First-principles data

* Ge2Sc2Se5 (P-3m1, no. 164): rev-vdW-DF2 unit-cell volume 211.3 Å³, number of atoms in the cell 9
* Cs4TlI4Cl (I4): PET-OMat-S (machine-learned potential) unit cell volume 1104 Å³, number of formula units Z 2
* Li2CoSi3 (P-6m2, no. 187): r2SCAN meta-GGA unit-cell volume (6 atoms) 81.42 Å³, volume per atom 13.57 Å³
* V4GaGeC2 (P-6m2, no. 187): r2SCAN meta-GGA volume of the conventional unit cell (Z = 1) 94.03 Å³
* Na5F4Br (I4/m, no. 87): PET-MAD-S 1.6 (machine-learned potential) volume of the conventional unit cell 305.0 Å³, number of formula units Z 2
* Ca2CdS3 (Immm): r²SCAN+D3(BJ)-ATM unit-cell volume (12 atoms) 277.7 Å³
* Nb14InSn (Cmmm, no. 65): r2SCAN meta-GGA cell volume V (Z = 2) 588.2 Å³
* SrGe4O9 (C2, no. 5): r²SCAN+rVV10 cell volume V (Z = 2) 347.7 Å³
* Nb3Cd (Pm-3n, no. 223): DFT-LDA cell volume V (Z = 2) 139.1 Å³
* Y3PbC (Pm-3m): r2SCAN meta-GGA unit cell volume 118.2 Å³, number of formula units Z 1, volume per atom 23.65 Å³
* W2MoGe2Si4 (C2/m, no. 12): DFT (PBEsol) unit cell volume 249.9 Å³, number of formula units Z 2
* CsKAs3 (Fmmm, no. 69): DFT (PBEsol) volume of the unit cell 1400 Å³, number of atoms in the cell 40
* Nb4GaB (Cmcm, no. 63): r2SCAN meta-GGA volume of the conventional unit cell 367.9 Å³, number of atoms in the cell 24
* α-beryllium monoxide: r2SCAN meta-GGA cell volume (Z = 2) 27.51 Å³
* La8Ag2Ga (C2/m, no. 12): r2SCAN meta-GGA cell volume 697.8 Å³, number of atoms in the cell 22
* L12 NiPt3 (Pm-3m, no. 221): r²SCAN+rVV10 (remark: doubtful) unit-cell volume 56.51 Å³, number of atoms in the cell 4, volume per atom 14.13 Å³
* GeZr2O6 (C222): DFT (PBE) cell volume V (Z = 2) 407.5 Å³, volume per atom 22.64 Å³
* Bi2Ga4O9 (Pbam): SCAN unit cell volume 390.3 Å³, number of formula units Z 2, volume per atom 13.01 Å³
* AlB12C2 (Cm, no. 8): r2SCAN meta-GGA volume of the conventional unit cell 229.8 Å³, number of atoms in the cell 30
* orthorhombic strontium tin oxide (Pnma, no. 62): rigid-ion Morse (force field) unit-cell volume 267.3 Å³, number of formula units Z 4
* AlB4P4Sb (I-4, no. 82): MS0 cell volume V (20 atoms) 286.6 Å³, volume per atom 14.33 Å³
* 3R-copper aluminum dioxide: r2SCAN meta-GGA unit-cell volume (hexagonal axes, Z = 3) 118.8 Å³
* LaAcNiO4 (Cmc2_1, no. 36): r2SCAN meta-GGA unit-cell volume 394.0 Å³, number of atoms in the cell 28, volume per atom 14.07 Å³
* Rb2In2S5 (C2/c, no. 15): r²SCAN+rVV10 unit cell volume 1104 Å³, number of formula units Z 4
* Ga2SnTe (I-42d, no. 122): r²SCAN+rVV10 volume of the conventional unit cell 471.5 Å³, number of formula units Z 4
* MgPd (P4/mmm, no. 123): r2SCAN meta-GGA volume of the unit cell 31.34 Å³, number of formula units Z 1
* KCuO (P4/mmm, no. 123): MACE-MPA-0 (machine-learned potential) volume of the conventional unit cell 61.71 Å³, number of atoms in the cell 3
* CaHf3N4 (Cmmm): r2SCAN meta-GGA unit-cell volume (16 atoms) 193.4 Å³
* TiWO5 (I4mm, no. 107): DFT (PBE) unit cell volume 248.8 Å³, number of atoms in the cell 14, volume per atom 17.77 Å³
* Li2O (P42/mnm): HSE06 hybrid DFT unit-cell volume (6 atoms) 55.66 Å³
* CuAu2Zn (P4/mmm, no. 123): DFT (PBEsol) conventional cell volume (4 atoms) 58.97 Å³
* Rb2AgTlI4 (P2/m, no. 10): r2SCAN meta-GGA cell volume 345.0 Å³, number of formula units Z 1